Q: What does r2SCAN meta-GGA give for Ag2SrBaTe2F2 (P4mm, #99) (remark: signs depend on the cell's orientation)?
A: The electrons' part of the Pockels coefficient (r13) is 0.33 pm/V, the electrons' part of the Pockels coefficient (r33) is -0.14 pm/V and the electrons' part of the Pockels coefficient (r51) is 0.43 pm/V.

Q: What does r2SCAN meta-GGA give for IrZnNaH6 (F-43m, #216)?
A: The formation energy is -0.20 eV/atom.